Calculated properties

## cotunnite-type SrH₂
r2SCAN results
unit cell volume (12 atoms): 178.1 Å³
volume per atom: 14.84 Å³

## SrNbO₃ [I4/mcm]
MACE-MPA-0 (machine-learned potential) results
volume of the unit cell (20 atoms): 268.9 Å³

## MoSeTe [R3m]
PBE+D3(BJ) results
unit-cell volume (hexagonal axes): 196.0 Å³
number of formula units Z: 3

## ordered Mg₀.₈Cd₀.₂Se [I4̄]
HSEsol results
unit cell volume (20 atoms): 525.0 Å³

## Ag₃Ga₃W₂O₁₂ [Ia3̄d]
r2SCAN+U results
conventional cell volume (160 atoms): 2000 Å³
volume per atom: 12.50 Å³

## CsNa₂P [R3m]
r2SCAN results
volume of the conventional unit cell (hexagonal axes, 12 atoms): 419.1 Å³

## Bi₃SbTe₆ [R3̄m]
r2SCAN+rVV10 results
volume of the conventional unit cell (hexagonal axes): 2071 Å³
number of formula units Z: 6

## Sr₂Ni₃F₁₀ [C2/m]
PBE+U results
conventional cell volume (60 atoms): 770.4 Å³

## hexagonal Li₃Sb
PET-OMAD-S (machine-learned potential) results
volume of the unit cell: 153.8 Å³
number of atoms in the cell: 8
volume per atom: 19.23 Å³

## BaSeO3 [P21/m]
PET-OMAD-S (machine-learned potential) results
unit-cell volume: 171.4 Å³
number of formula units Z: 2

## InAlS₃ [C2/m]
HSE06+D3 results
unit cell volume (Z = 4): 472.8 Å³

## Na₆CdBr₈ [Fm3̄m]
PBEsol results
unit-cell volume (Z = 4): 1654 Å³

## AgNi₂In [F4̄3m]
MACE-MPA-0 (machine-learned potential) results
conventional cell volume: 240.7 Å³
number of atoms in the cell: 16
volume per atom: 15.04 Å³

## Pb₂O(SeO₄) [C2/m]
r2SCAN results
unit cell volume (Z = 4): 531.2 Å³
volume per atom: 16.60 Å³

## CuRh2N2Cl2 [R3m]
PBEsol results
unit cell volume (hexagonal axes, Z = 6): 574.8 Å³

## ordered Sn₀.₅Si₀.₅As [P3m1]
r2SCAN+rVV10 results
conventional cell volume: 104.0 Å³
number of atoms in the cell: 4

## SrHCl [P4/nmm]
RPBE results
unit cell volume (Z = 2): 127.2 Å³

## AlGa₃N₄ [Cm]
SevenNet-0 (machine-learned potential) results
cell volume: 183.1 Å³
number of formula units Z: 2

## Cs₂AgHgF₆ [I4/mmm]
r2SCAN results
unit-cell volume: 378.8 Å³
number of formula units Z: 2

## Cu₂InGaS₄ [I4̄2m]
r2SCAN results
conventional cell volume: 317.3 Å³
number of formula units Z: 2

## Na₂Be₂AsSb [P6̄m2]
SCAN results
unit-cell volume: 124.9 Å³
number of formula units Z: 1
volume per atom: 20.82 Å³

## CaSnO3 [Pnma]
r2SCAN results
unit cell volume: 247.4 Å³
number of atoms in the cell: 20

## Ga₅AlN₆ [Pm]
LDA results
unit-cell volume (Z = 1): 132.5 Å³
volume per atom: 11.05 Å³

## SbScS₂Te [Cm]
rVV10 results
conventional cell volume (Z = 4): 531.1 Å³

## K3BiPu2S6 [C2/m]
r2SCAN+rVV10 results
unit cell volume (24 atoms): 643.7 Å³

## InPb [Fddd]
HISS results
unit-cell volume (16 atoms): 459.8 Å³

## Pt8Zn [P-3m1]
r2SCAN results
unit cell volume: 542.5 Å³
number of formula units Z: 4
volume per atom: 15.07 Å³

## CaNb₂Se₆ [P4₂/mnm]
SevenNet-0 (machine-learned potential) results
unit cell volume (Z = 2): 489.8 Å³

## Zr₄NbGa₃ [I4/mcm]
MACE-MPA-0 (machine-learned potential) results
conventional cell volume: 614.8 Å³
number of formula units Z: 4

## CaS2 [Pa-3]
r2SCAN results
unit-cell volume: 292.0 Å³
number of formula units Z: 4

## Hg2Zn3SSe4 [R3m]
r2SCAN results
unit cell volume (hexagonal axes): 740.0 Å³
number of formula units Z: 3
volume per atom: 24.67 Å³

## GaSc2Au [Fm-3m]
r2SCAN results
unit cell volume (16 atoms): 307.7 Å³